First-principles data

When a Cd_Al center in Cu₂GaAlSe₄ [I4̄2m] (substitution level 1/5) is calculated with PBEsol+D3(BJ), the calculated highest occupied to lowest unoccupied eigenvalue gap is 0.000 eV.
We ran r2SCAN+rVV10 on C17H12MnNO4 [P-1] and found that its mean Bader atomic volume of nitrogen is 11.7 Å³, its mean Bader atomic volume of hydrogen is 6.7 Å³, its mean Bader atomic volume of manganese is 8.0 Å³, its mean Bader atomic volume of carbon is 10.5 Å³ and its mean Bader atomic volume of oxygen is 17.7 Å³.
When CsUBr₅ [C2/c] is calculated with r2SCAN+U, the volume per atom is 40.5 Å^3/atom.
When Be on C's site next to Si on C's site in C [Fd-3m] is calculated with HSE06 hybrid DFT, the E_bind (isolated defects minus complex) for (Be_C-Si_C)⁰ from Be_C⁰ + Si_C⁰ is 2.98 eV, the E_bind (isolated defects minus complex) for (Be_C-Si_C)⁻ from Be_C⁻ + Si_C⁰ is 0.26 eV and the E_bind (isolated defects minus complex) for (Be_C-Si_C)²⁻ from Be_C²⁻ + Si_C⁰ is -1.92 eV.
When arsenopyrite-type iridium pernitride (under uniaxial strain of +1.2% in the [010] direction) is calculated with GLLB-SC, the calculated direct gap Eg,dir is 1.297 eV.
When YAl₄N₅ [R3m] is calculated with r2SCAN meta-GGA, the volume per atom is 11.5 Å^3/atom.
We ran DFT (PBEsol) on TiCoGe [P6̄2m] ((0001) in-plane biaxial strain of +2.4%) (remark: without LO-TO splitting) and found that its highest phonon wavenumber at q = 0 (without LO–TO splitting) is 310 cm⁻¹.
We ran r2SCAN meta-GGA on Sm₅Ir₂O₁₂ [C2/m] (remark: 4f levels left out) and found that its distance to the convex hull is 0.0 meV/atom, its density is 8.24 g/cm^3, its μ_net without 4f moments is 0.00 μB per formula unit and its energy of formation including the spin-orbit interaction is -2.824 eV atom⁻¹.
When Cs₂EuNb₆Br₁₈ [R3̄] is calculated with PBEsol+U, the largest ωLO among the polar modes is 267 cm⁻¹.
We ran r2SCAN meta-GGA on Rb2CuAuH6 [I4/mmm] and found that its EFG tensor eigenvalue Vzz for Rb is -0.65 ×10²¹ V/m², its Rb quadrupolar asymmetry parameter ηQ is 0.00, its absolute value of the nuclear quadrupole coupling constant of rubidium is 2.11 MHz, its highest nuclear quadrupole resonance frequency of rubidium is 1.05 MHz, its EFG tensor eigenvalue Vzz for Cu is -15.4 ×10²¹ V/m² and its Cu quadrupolar asymmetry parameter ηQ is 0.00.
When RbLiOsCl₆ [P312] is calculated with r2SCAN+rVV10, the EFG tensor eigenvalue Vzz for Rb is -3.55 ×10²¹ V/m², the Rb quadrupolar asymmetry parameter ηQ is 0.00, the absolute value of the nuclear quadrupole coupling constant of rubidium is 11.5 MHz, the highest nuclear quadrupole resonance frequency of rubidium is 5.73 MHz and the Li quadrupolar asymmetry parameter ηQ is 0.00.
When Ba₂NpS₆ [P4₂/nmc] is calculated with r2SCAN+rVV10, the Np atomic magnetic moment μ(Np) is 2.92 μB.